crystal, space group, method, result
Mn2HfWO8, Cmmm, r²SCAN+U, elastic constant (C11) 499 GPa; elastic constant (C12) 16.1 GPa; elastic constant (C13) 119 GPa; elastic constant (C22) 192 GPa; elastic constant (C23) 89.5 GPa; elastic constant (C33) 500 GPa
hexagonal antiperovskite Ba3SbN, "P63/mmc, #194", r²SCAN+rVV10, elastic constant (C11) 65.7 GPa; elastic constant (C12) 15.1 GPa; elastic constant (C13) 9.1 GPa; elastic constant (C33) 84.0 GPa; elastic constant (C44) 6.9 GPa